First-principles data

crystal & space group & theory & remark & result \\
\hline
V$_6$CN$_2$ & P312 & HSE06 hybrid DFT & - & volume of the unit cell (9 atoms) 91.96 Å³; volume per atom 10.22 Å³ \\
ScZrIr$_6$ intermetallic & P4/mmm & r2SCAN meta-GGA & - & volume of the unit cell (Z = 1) 122.1 Å³; volume per atom 15.26 Å³ \\
USb (uranium monoantimonide) & R$\bar{3}$m & r2SCAN+rVV10 & - & volume of the unit cell (hexagonal axes) 185.8 Å³; number of formula units Z 3; volume per atom 30.97 Å³ \\
MoPd$_2$ intermetallic & Immm & SevenNet-0 (machine-learned potential) & - & unit cell volume (Z = 2) 91.31 Å³ \\
Ag3UCl2F6 & C2/m & r2SCAN+U & - & unit cell volume 473.0 Å³; number of atoms in the cell 24 \\
LiBi intermetallic & P4/mmm & PET-MAD-S 1.6 (machine-learned potential) & - & conventional cell volume 47.64 Å³; number of atoms in the cell 2 \\
ordered Hg$_{0.6}$Zn$_{0.4}$S$_{0.2}$Te$_{0.8}$ & Cm & PET-MAD-S 1.6 (machine-learned potential) & - & unit-cell volume (20 atoms) 609.6 Å³ \\
NbMoC$_2$ (niobium molybdenum carbide) & P$\bar{6}$m2 & HSE06 hybrid DFT & - & unit-cell volume 42.84 Å³; number of formula units Z 1 \\
Sc2BiSbO8 & Cmmm & r2SCAN meta-GGA & - & unit cell volume 298.2 Å³; number of formula units Z 2; volume per atom 12.43 Å³ \\
Sr$_2$Au$_6$Sn intermetallic & Fm$\bar{3}$m & r2SCAN meta-GGA & - & unit cell volume (36 atoms) 860.6 Å³; volume per atom 23.91 Å³ \\
TiNbO4 & P-4m2 & DFT (PBEsol) & - & conventional cell volume 60.35 Å³; number of formula units Z 1; volume per atom 10.06 Å³ \\
AgNaS (silver sodium sulfide) & Cmcm & AM05 & - & unit-cell volume 252.2 Å³; number of formula units Z 4; volume per atom 21.02 Å³ \\
Sr2CuS3 & Immm & vdW-DF-C09 & - & conventional cell volume (Z = 2) 276.6 Å³; volume per atom 23.05 Å³ \\
Ge$_3$Si & P3m1 & optB86b-vdW & - & unit-cell volume 91.43 Å³; number of formula units Z 1 \\
Cd$_4$MnSeTe$_4$ & R3m & DFT (PBEsol) & not the ground state & cell volume (hexagonal axes, Z = 3) 963.3 Å³ \\
ordered Sn$_{0.5}$Si$_{0.5}$O$_2$ & Pmn2$_1$ & DFT (PBE) & - & unit cell volume (12 atoms) 122.8 Å³; volume per atom 10.23 Å³ \\
CdZn$_2$O$_3$ (cadmium zinc oxide) & P6$_3$mc & DFT (PBE) & - & volume of the unit cell 166.4 Å³; number of formula units Z 2 \\
RuAsSe & P2$_1$/c & HSE06 hybrid DFT & - & unit cell volume 207.2 Å³; number of formula units Z 4; volume per atom 17.27 Å³ \\
TiS$_2$I$_2$ & C2/m & HSE06+D3 & - & unit-cell volume 585.8 Å³; number of atoms in the cell 20 \\
AgIn$_{27}$As$_{27}$I & R3 & HSEsol & - & volume of the unit cell (hexagonal axes, 168 atoms) 4679 Å³ \\
Al$_2$B$_3$N$_5$ & I$\bar{4}$m2 & r2SCAN meta-GGA & - & cell volume 151.2 Å³; number of atoms in the cell 20 \\
Ta2Nb & P-3m1 & r2SCAN meta-GGA & - & unit cell volume 54.12 Å³; number of formula units Z 1 \\
V$_2$AlFe$_5$ intermetallic & C222 & DFT (PBEsol) & doubtful & volume of the unit cell (Z = 2) 183.9 Å³; volume per atom 11.50 Å³ \\
Ra4PbTe5 & I4/mmm & r2SCAN+rVV10 & - & volume of the unit cell 891.8 Å³; number of atoms in the cell 20; volume per atom 44.59 Å³ \\
CsAu (caesium auride) & P$\bar{6}$2m & r2SCAN meta-GGA & - & unit cell volume (Z = 3) 254.2 Å³; volume per atom 42.36 Å³ \\
Bi$_2$VSbO$_8$ & I$\bar{4}$ & r2SCAN meta-GGA & - & volume of the unit cell 317.2 Å³; number of atoms in the cell 24; volume per atom 13.22 Å³ \\
6H-zinc monosulfide & - & r2SCAN meta-GGA & - & unit cell volume 234.8 Å³; number of formula units Z 6; volume per atom 19.57 Å³ \\
In4Se3S & C2/m & r2SCAN+D3(BJ) & - & cell volume V (32 atoms) 925.2 Å³ \\
CaInPd$_2$ intermetallic & P4/mmm & DFT-LDA & - & volume of the conventional unit cell (4 atoms) 70.72 Å³; volume per atom 17.68 Å³ \\
Ag$_4$Zn$_2$InGa intermetallic & Cmmm & HSE06 hybrid DFT & - & unit-cell volume 278.8 Å³; number of formula units Z 2 \\
Ti2GeNiSi2 & C2 & MACE-MPA-0 (machine-learned potential) & - & volume of the conventional unit cell (12 atoms) 170.3 Å³ \\
La$_2$ScTiO$_6$ (lanthanum scandium titanium oxide) & P4/mmm & MACE-MPA-0 (machine-learned potential) & - & conventional cell volume (10 atoms) 128.2 Å³ \\